{"formula": "gray As", "sg": "No. 166", "xc": "r2SCAN with spin–orbit coupling", "remark": "The undoped crystal's own electrons and holes change the coefficient by 10 μV/K or more up to 10²⁰ per cm³ at 300 K, up to 10²¹ at 600 K and up to 10²¹ at 900 K, and the second set's often at heavier doping and lower temperature too. Those values hang on the overlap, and on giving electrons and holes the same relaxation time. r2SCAN can close a real gap. HSE06 gives these bands no gap", "relaxation-time-normalized electrical conductivity of the undoped crystal parallel to the a axis at 300 K [×10¹⁸ per Ω m s]": 130, "relaxation-time-normalized electrical conductivity of the undoped crystal parallel to the a axis at 600 K [×10¹⁸ per Ω m s]": 130, "relaxation-time-normalized electrical conductivity of the undoped crystal parallel to the a axis at 900 K [×10¹⁸ per Ω m s]": 140, "undoped electrical conductivity over relaxation time along the c axis at 300 K [×10¹⁸ per Ω m s]": 120, "undoped electrical conductivity over relaxation time along the c axis at 600 K [×10¹⁸ per Ω m s]": 120, "undoped electrical conductivity over relaxation time along the c axis at 900 K [×10¹⁸ per Ω m s]": 120}
{"formula": "SrCu2SiSe4", "sg": "I222", "xc": "HSE06 with spin–orbit coupling", "relaxation-time-normalized electrical conductivity of the undoped crystal parallel to the a axis at 600 K [×10¹⁸ per Ω m s]": 7e-06, "relaxation-time-normalized electrical conductivity of the undoped crystal parallel to the a axis at 900 K [×10¹⁸ per Ω m s]": 0.00090, "undoped conductivity σ along lattice vector b divided by scattering time τ at 600 K [×10¹⁸ per Ω m s]": 8.9e-06, "undoped conductivity σ along lattice vector b divided by scattering time τ at 900 K [×10¹⁸ per Ω m s]": 0.0011, "undoped electrical conductivity over relaxation time along the c axis at 600 K [×10¹⁸ per Ω m s]": 8.2e-06, "undoped electrical conductivity over relaxation time along the c axis at 900 K [×10¹⁸ per Ω m s]": 0.0010}
{"formula": "Cu2O", "sg": "Pn-3m", "xc": "r2SCAN with spin–orbit coupling", "remark": "The undoped crystal's own electrons and holes change the coefficient by 10 μV/K or more up to 10¹⁸ per cm³ at 600 K and up to 10¹⁹ at 900 K, and the second set's often at heavier doping and lower temperature too. Those values, of which some even have their sign reversed, hang on the gap, and on giving electrons and holes the same relaxation time. r2SCAN usually makes a gap too narrow. HSE06 gives these bands a gap of 1.92 eV", "σ/τ at zero doping and T = 600 K [×10¹⁸ per Ω m s]": 0.0044, "σ/τ at zero doping and T = 900 K [×10¹⁸ per Ω m s]": 0.095}
{"formula": "Cu2HgSiSe2S2", "sg": "No. 42", "xc": "r2SCAN with spin–orbit coupling", "remark": "The undoped crystal's own electrons and holes change the coefficient by 10 μV/K or more up to 10¹⁸ per cm³ at 600 K and up to 10¹⁹ at 900 K, and the second set's often at heavier doping and lower temperature too. Those values, of which some even have their sign reversed, hang on the gap, and on giving electrons and holes the same relaxation time. r2SCAN usually makes a gap too narrow. HSE06 gives these bands a gap of 1.30 eV", "σ/τ at zero doping and T = 300 K [×10¹⁸ per Ω m s]": 5.1e-05, "σ/τ at zero doping and T = 600 K [×10¹⁸ per Ω m s]": 0.033, "σ/τ at zero doping and T = 900 K [×10¹⁸ per Ω m s]": 0.38}
{"formula": "Ba2ZnBiAs", "sg": "No. 11", "xc": "r2SCAN with spin–orbit coupling", "remark": "The undoped crystal's own electrons and holes change the coefficient by 10 μV/K or more up to 10¹⁸ per cm³ at 600 K and up to 10¹⁹ at 900 K, and the second set's often at heavier doping and lower temperature too. Those values hang on the gap, and on giving electrons and holes the same relaxation time. r2SCAN usually makes a gap too narrow. HSE06 gives these bands a gap of 0.57 eV", "undoped σ/τ along the least conducting axis at 300 K [×10¹⁸ per Ω m s]": 0.00060, "undoped σ/τ along the least conducting axis at 600 K [×10¹⁸ per Ω m s]": 0.067, "undoped σ/τ along the least conducting axis at 900 K [×10¹⁸ per Ω m s]": 0.36}
{"formula": "ZnGa2Te4", "sg": "No. 111", "xc": "HSE06 with spin–orbit coupling", "σ/τ at zero doping and T = 600 K [×10¹⁸ per Ω m s]": 0.00011, "σ/τ at zero doping and T = 900 K [×10¹⁸ per Ω m s]": 0.0079}
{"formula": "MoO3", "sg": "No. 63", "xc": "HSE06 with spin–orbit coupling", "relaxation-time-normalized electrical conductivity of the undoped crystal parallel to the a axis at 600 K [×10¹⁸ per Ω m s]": 0.00083, "relaxation-time-normalized electrical conductivity of the undoped crystal parallel to the a axis at 900 K [×10¹⁸ per Ω m s]": 0.045, "undoped conductivity σ along lattice vector b divided by scattering time τ at 600 K [×10¹⁸ per Ω m s]": 3.3e-07, "undoped conductivity σ along lattice vector b divided by scattering time τ at 900 K [×10¹⁸ per Ω m s]": 1.3e-05, "undoped electrical conductivity over relaxation time along the c axis at 600 K [×10¹⁸ per Ω m s]": 0.00069, "undoped electrical conductivity over relaxation time along the c axis at 900 K [×10¹⁸ per Ω m s]": 0.037}
{"formula": "SrAu2GeSe4", "sg": "No. 23", "xc": "HSE06 with spin–orbit coupling", "relaxation-time-normalized electrical conductivity of the undoped crystal parallel to the a axis at 600 K [×10¹⁸ per Ω m s]": 5.4e-05, "relaxation-time-normalized electrical conductivity of the undoped crystal parallel to the a axis at 900 K [×10¹⁸ per Ω m s]": 0.0039, "undoped conductivity σ along lattice vector b divided by scattering time τ at 600 K [×10¹⁸ per Ω m s]": 7.6e-05, "undoped conductivity σ along lattice vector b divided by scattering time τ at 900 K [×10¹⁸ per Ω m s]": 0.0050, "undoped electrical conductivity over relaxation time along the c axis at 600 K [×10¹⁸ per Ω m s]": 9.4e-05, "undoped electrical conductivity over relaxation time along the c axis at 900 K [×10¹⁸ per Ω m s]": 0.0064}
{"formula": "CuGaSeS", "sg": "No. 24", "xc": "HSE06 with spin–orbit coupling", "σ/τ at zero doping and T = 900 K [×10¹⁸ per Ω m s]": 0.00011}
{"formula": "P-Cu2WS4", "xc": "r2SCAN with spin–orbit coupling", "relaxation-time-normalized electrical conductivity of the undoped crystal parallel to the a axis at 900 K [×10¹⁸ per Ω m s]": 0.0016, "undoped electrical conductivity over relaxation time along the c axis at 900 K [×10¹⁸ per Ω m s]": 0.0017}
{"formula": "beta-LiAsSe2", "xc": "r2SCAN with spin–orbit coupling", "remark": "The undoped crystal's own electrons and holes change the coefficient by 10 μV/K or more up to 10¹⁹ per cm³ at 900 K, and the second set's often at heavier doping and lower temperature too. Those values, of which some even have their sign reversed, hang on the gap, and on giving electrons and holes the same relaxation time. r2SCAN usually makes a gap too narrow. HSE06 gives these bands a gap of 1.21 eV", "σ/τ at zero doping and T = 600 K [×10¹⁸ per Ω m s]": 0.0025, "σ/τ at zero doping and T = 900 K [×10¹⁸ per Ω m s]": 0.083}
{"formula": "Ba5Sn3", "sg": "I4/mcm", "xc": "HSE06 with spin–orbit coupling", "σ/τ at zero doping and T = 300 K [×10¹⁸ per Ω m s]": 7.8, "σ/τ at zero doping and T = 600 K [×10¹⁸ per Ω m s]": 11, "σ/τ at zero doping and T = 900 K [×10¹⁸ per Ω m s]": 15}
{"formula": "LaPdScSe3", "sg": "No. 11", "xc": "HSE06 with spin–orbit coupling", "undoped σ/τ along the least conducting axis at 300 K [×10¹⁸ per Ω m s]": 0.0059, "undoped σ/τ along the least conducting axis at 600 K [×10¹⁸ per Ω m s]": 0.10, "undoped σ/τ along the least conducting axis at 900 K [×10¹⁸ per Ω m s]": 0.30}
{"formula": "BaBi2O6", "sg": "No. 70", "xc": "r2SCAN with spin–orbit coupling", "relaxation-time-normalized electrical conductivity of the undoped crystal parallel to the a axis at 900 K [×10¹⁸ per Ω m s]": 0.00035, "undoped conductivity σ along lattice vector b divided by scattering time τ at 900 K [×10¹⁸ per Ω m s]": 0.00035, "undoped electrical conductivity over relaxation time along the c axis at 900 K [×10¹⁸ per Ω m s]": 0.00040}
{"formula": "AuAsTe", "sg": "No. 29", "xc": "r2SCAN with spin–orbit coupling", "remark": "The undoped crystal's own electrons and holes change the coefficient by 10 μV/K or more up to 10¹⁸ per cm³ at 600 K and up to 10¹⁹ at 900 K, and the second set's often at heavier doping and lower temperature too. Those values, of which some even have their sign reversed, hang on the gap, and on giving electrons and holes the same relaxation time. r2SCAN usually makes a gap too narrow. HSE06 gives these bands a gap of 0.72 eV", "σ/τ at zero doping and T = 300 K [×10¹⁸ per Ω m s]": 0.00016, "σ/τ at zero doping and T = 600 K [×10¹⁸ per Ω m s]": 0.068, "σ/τ at zero doping and T = 900 K [×10¹⁸ per Ω m s]": 0.65}
{"formula": "In2AlN3", "sg": "No. 36", "xc": "r2SCAN with spin–orbit coupling", "σ/τ at zero doping and T = 900 K [×10¹⁸ per Ω m s]": 0.0022}
{"formula": "Sr2CaPN", "sg": "No. 123", "xc": "r2SCAN with spin–orbit coupling", "remark": "The undoped crystal's own electrons and holes change the coefficient by 10 μV/K or more up to 10¹⁹ per cm³ at 900 K, and the second set's often at heavier doping and lower temperature too. Those values hang on the gap, and on giving electrons and holes the same relaxation time. r2SCAN usually makes a gap too narrow. HSE06 gives these bands a gap of 1.06 eV", "σ/τ at zero doping and T = 600 K [×10¹⁸ per Ω m s]": 0.0053, "σ/τ at zero doping and T = 900 K [×10¹⁸ per Ω m s]": 0.084}
{"formula": "NaAuO2", "sg": "No. 63", "xc": "r2SCAN with spin–orbit coupling", "relaxation-time-normalized electrical conductivity of the undoped crystal parallel to the a axis at 900 K [×10¹⁸ per Ω m s]": 0.00041, "undoped conductivity σ along lattice vector b divided by scattering time τ at 900 K [×10¹⁸ per Ω m s]": 0.00091, "undoped electrical conductivity over relaxation time along the c axis at 900 K [×10¹⁸ per Ω m s]": 0.0022}
{"formula": "AgCuCdSnSe4", "sg": "I-4", "xc": "r2SCAN with spin–orbit coupling", "remark": "The undoped crystal's own electrons and holes change the coefficient by 10 μV/K or more up to 10¹⁹ per cm³ at 300 K, up to 10²⁰ at 600 K and up to 10²⁰ at 900 K, and the second set's often at heavier doping and lower temperature too. Those values, of which some even have their sign reversed, hang on the gap, and on giving electrons and holes the same relaxation time. r2SCAN usually makes a gap too narrow. HSE06 gives these bands a gap of 0.56 eV", "σ/τ at zero doping and T = 300 K [×10¹⁸ per Ω m s]": 0.44, "σ/τ at zero doping and T = 600 K [×10¹⁸ per Ω m s]": 1.4, "σ/τ at zero doping and T = 900 K [×10¹⁸ per Ω m s]": 2.8}
{"formula": "Ca3As2P", "sg": "No. 189", "xc": "r2SCAN with spin–orbit coupling", "remark": "The undoped crystal's own electrons and holes change the coefficient by 10 μV/K or more up to 10¹⁹ per cm³ at 300 K, up to 10²⁰ at 600 K and up to 10²⁰ at 900 K, and the second set's often at heavier doping and lower temperature too. Those values, of which some even have their sign reversed, hang on the gap, and on giving electrons and holes the same relaxation time. r2SCAN usually makes a gap too narrow. HSE06 gives these bands a gap of 0.37 eV", "σ/τ at zero doping and T = 300 K [×10¹⁸ per Ω m s]": 0.45, "σ/τ at zero doping and T = 600 K [×10¹⁸ per Ω m s]": 2.9, "σ/τ at zero doping and T = 900 K [×10¹⁸ per Ω m s]": 7.3}
{"formula": "SrCu2GeS4", "sg": "No. 154", "xc": "r2SCAN with spin–orbit coupling", "σ/τ at zero doping and T = 900 K [×10¹⁸ per Ω m s]": 0.00063}
{"formula": "La2BiO5", "sg": "No. 14", "xc": "r2SCAN with spin–orbit coupling", "remark": "The undoped crystal's own electrons and holes change the coefficient by 10 μV/K or more up to 10²⁰ per cm³ at 300 K, up to 10²⁰ at 600 K and up to 10²¹ at 900 K, and the second set's often at heavier doping and lower temperature too. Those values, of which some even have their sign reversed, hang on the gap, and on giving electrons and holes the same relaxation time. r2SCAN usually makes a gap too narrow. HSE06 gives these bands a gap of 0.11 eV", "intrinsic conductivity normalised by the scattering time τ along the axis of highest σ at 300 K [×10¹⁸ per Ω m s]": 6.9, "intrinsic conductivity normalised by the scattering time τ along the axis of highest σ at 600 K [×10¹⁸ per Ω m s]": 18, "intrinsic conductivity normalised by the scattering time τ along the axis of highest σ at 900 K [×10¹⁸ per Ω m s]": 26, "undoped σ/τ along the second-best conducting axis at 300 K [×10¹⁸ per Ω m s]": 1.3, "undoped σ/τ along the second-best conducting axis at 600 K [×10¹⁸ per Ω m s]": 4.2, "undoped σ/τ along the second-best conducting axis at 900 K [×10¹⁸ per Ω m s]": 7.4}
{"formula": "SrAuScSe3", "sg": "No. 11", "xc": "HSE06 with spin–orbit coupling", "σ/τ at zero doping and T = 300 K [×10¹⁸ per Ω m s]": 8.8e-05, "σ/τ at zero doping and T = 600 K [×10¹⁸ per Ω m s]": 0.033, "σ/τ at zero doping and T = 900 K [×10¹⁸ per Ω m s]": 0.30}
{"formula": "Pb2Se5", "sg": "No. 1", "xc": "HSE06 with spin–orbit coupling", "undoped σ/τ along the least conducting axis at 300 K [×10¹⁸ per Ω m s]": 9.7e-06, "undoped σ/τ along the least conducting axis at 600 K [×10¹⁸ per Ω m s]": 0.011, "undoped σ/τ along the least conducting axis at 900 K [×10¹⁸ per Ω m s]": 0.12}